{"formula": "CuMg₂O₆Te", "sg": "P1", "xc": "r2SCAN meta-GGA", "spontaneous polarisation [μC/cm2]": 65.2, "switching energy barrier ΔE (upper limit) [meV atom⁻¹]": 68.5, "upper limit on the depth of the polar energy well [meV atom⁻¹]": 21.6, "upper limit on the intrinsic ferroelectric switching field E_sw [MV/cm]": 54.7, "energy difference ΔE (non-polar reference minus polar structure) [meV atom⁻¹]": 21.6}